Compound & Space group & System & observed & Theory & Remark & Result \\
\hline
Mg3V2O8 & R-3m, No. 166 & at 600 K & - & r2SCAN & - & median free path (heat carriers) 13 nm; median speed (heat carriers) 4.1 km/s; median lifetime (heat carriers) 3.0 ps \\
MgCoRu2C & P4/mmm, No. 123 & - & - & r2SCAN & - & permittivity at 633 nm (ε1) 4.1; permittivity at 633 nm (ε2) 20 \\
ordered Hf0.25Zr0.75N & Pm-3m, No. 221 & - & - & PBEsol & - & resistivity at 300 K 10.8 μΩ cm \\
Rb2MnTe2 & Ibam, No. 72 & - & - & r2SCAN+rVV10 shifted to the HSE06 gap & - & refractive index at 589 nm (along a) 2.22; refractive index at 589 nm (along b) 2.24; refractive index at 589 nm (along c) 2.38 \\
Fe4Co8GaGe3 & R-3m, No. 166 & - & - & r2SCAN & - & resistivity times mean free path along worst axis 20.8 ×10⁻¹⁶ Ω m²; spin polarisation of current 100 % \\
AgBr4 & C2/m, No. 12 & - & - & HSE06+D3(BJ) & doubtful: it includes the strain energy of another functional's geometry & formation energy -0.23 eV per atom \\
Ti3O & P-31c, No. 163 & - & - & r2SCAN & without LO-TO splitting & highest zone-center phonon frequency 495 cm⁻¹ \\
SrLaGaO4 & I4mm & interstitial H, in the growth that favours it most & - & r2SCAN with HSE06 band edges & - & formation energy with Fermi level at valence band top (charge +1) -1.63 eV; formation energy with Fermi level at valence band top (charge -1) 5.09 eV \\
Na2ThSnTe4 & P2/m, No. 10 & - & - & r2SCAN+rVV10 & - & distance to the next valence band 0.80 eV \\
SrBi2O6 & P63/mcm, No. 193 & - & - & r2SCAN+SOC & - & undoped Seebeck coefficient (900 K) -719 μV/K \\
BaMg4Si3 & P4/mmm, No. 123 & positive charge carriers (holes) & - & r2SCAN+SOC & The undoped crystal's own electrons and holes change the coefficient by 10 μV/K or more up to 10²¹ per cm³ at 300 K, up to 10²¹ at 600 K and up to 10²¹ at 900 K, and the second set's often at heavier doping and lower temperature too. Those values hang on the overlap, and on giving electrons and holes the same relaxation time. r2SCAN can close a real gap. HSE06 gives these bands no gap & Seebeck coefficient at 600 K (doping 1e+18 per cm³) 41 μV/K; Seebeck coefficient at 600 K (doping 1e+19 per cm³) 42 μV/K; Seebeck coefficient at 600 K (doping 1e+20 per cm³) 52 μV/K; Seebeck coefficient at 600 K (doping 1e+21 per cm³) 78 μV/K \\
amorphous 86.4SiO2–13.6Al2O3 (mol%) & - & - & - & r2SCAN+rVV10 & a learned potential made the glass; the cells have voids & harmonic heat capacity (100 K) 0.266 J/(g K); harmonic heat capacity (150 K) 0.419 J/(g K); harmonic heat capacity (200 K) 0.549 J/(g K); harmonic heat capacity (250 K) 0.657 J/(g K); harmonic heat capacity (300 K) 0.748 J/(g K); harmonic heat capacity (400 K) 0.886 J/(g K) \\
RbNiPaS3 & Cmcm, No. 63 & - & - & r2SCAN+SOC & - & valence spin splitting 0.00 meV; valence spin splitting coefficient α 0.00 eV Å; conduction spin splitting 0.00 meV; conduction spin splitting coefficient α 0.00 eV Å \\
Rb2ReBr2Cl4 & I4/mmm, No. 139 & - & - & r2SCAN+rVV10 & - & mean Bader basin volume (Rb) 27.3 Å³; mean Bader basin volume (Re) 13.8 Å³; mean Bader basin volume (Br) 34.2 Å³; mean Bader basin volume (Cl) 29.8 Å³ \\
cubic SiGe(110) grown on rhombohedral Ba2NF(10-14) & - & - & - & r2SCAN+rVV10 & - & work of separation 1.32 J/m²; shortest distance across 1.70 Å; interface dipole 2.84 eV \\
SrCuSF & P4/nmm, No. 129 & substitutional chlorine on the sulfur site & - & r2SCAN with HSE06 band edges & - & emission width at 300 K (hole capture at charge -1) 0.46 eV \\
rock-salt VO & Fm-3m & - & formation enthalpy -432 kJ/mol (cubic) & r2SCAN+D4 & - & formation energy -2.27 eV per atom \\
Lu2CCl2 & R-3m & at 3 GPa & - & rVV10 & without LO-TO splitting & highest zone-center phonon frequency 545 cm⁻¹ \\
(10-10) Ba2Pd6CuP surface & R-3m, No. 166 & 7.8 Å film & - & HSE06 & - & calculated band gap 0.00 eV \\
IrO(AsO4) & P212121, No. 19 & - & - & r2SCAN+rVV10 & - & density 6.51 g/cm³; energy above competing phases 128 meV/atom; cohesive energy 4.49 eV/atom \\
Pb2B2O5 & P1, No. 1 & - & - & r2SCAN & - & refractive indices for light polarised (at θ = 71° from z and φ = −172° from x) 2.000; refractive indices for light polarised (at θ = 62° from z and φ = 88° from x) 2.047; refractive indices for light polarised (at θ = 35° from z and φ = −52° from x) 2.076 \\
La3P & Pnma, No. 62 & - & - & r2SCAN+rVV10 & - & nearest neighbours (La–P) 3.07 Å \\
LaNb7O19 & P321, No. 150 & - & - & r2SCAN & without LO-TO splitting & highest zone-center phonon frequency 978 cm⁻¹ \\
Ba7PdAu4 & Cm & - & - & r2SCAN & - & states at the Fermi level 0.65 per eV per atom \\